DFT results

formula  space group  case  method  remark  result
Ag(110) [Fm-3m] on CaZn2As2(0001) [P-3m1]  -  -  r²SCAN+rVV10  -  shortest distance across 2.51 Å; interface dipole 0.12 eV
Sb(0001) coating on scheelite-structured PbWO4(001)  -  -  r²SCAN+rVV10  this method failed a lab check: a work of adhesion's change between two substrates  work of separation 0.30 J/m²; work of adhesion (at most twice the metal's surface energy) 0.30 J/m²; contact angle 90 degrees
NbV3Mo2  P4/mmm, #123  -  r2SCAN meta-GGA  -  electrons per atom (filled shells, Nb 4d) 4.4; band centre from the Fermi level (filled shells, Nb 4d) -1.85 eV; electrons per atom (filled shells, V 3d) 3.9; band centre from the Fermi level (filled shells, V 3d) -1.49 eV; electrons per atom (filled shells, Mo 4d) 5.4; band centre from the Fermi level (filled shells, Mo 4d) -2.11 eV
La2Ti2O5Se2  C2/m, #12  -  r²SCAN+SOC  The undoped crystal's own electrons and holes change the coefficient by 10 μV/K or more up to 10¹⁸ per cm³ at 900 K, and the second set's often at heavier doping and lower temperature too. Those values hang on the gap, and on giving electrons and holes the same relaxation time. r2SCAN usually makes a gap too narrow. HSE06 gives these bands a gap of 1.50 eV  undoped conductivity over relaxation time (600 K) 0.0023 ×10¹⁸ per Ω m s; undoped conductivity over relaxation time (900 K) 0.050 ×10¹⁸ per Ω m s
TiPtSe3Te  P3m1  on the lattice of HfPtSe3Te  HSE06+D3(BJ)  -  lowest optical phonon at the zone centre (negative if imaginary) 29.90 cm⁻¹
Sr7CaMnFe7O24  R3m  -  r²SCAN+U  -  quadrupole coupling size (Mn) 0.818 MHz; highest NQR line (Mn) 0.246 MHz
BaMnBiF  P4/nmm, #129  -  r²SCAN+SOC  -  orbital moments (spins along c, Mn) 0.074 μB; orbital moments (spins along a, Mn) 0.060 μB
Rh3Zn4  R-3  -  r2SCAN meta-GGA  -  states at the Fermi level 0.37 per eV per atom